SrCuF₄ (I4/mcm) by PBEsol+U -> static dielectric constant ε_0 7
ordered Mg₀.₅Zn₀.₅GeO₃ (R3) by PBEsol -> static dielectric constant ε_0 13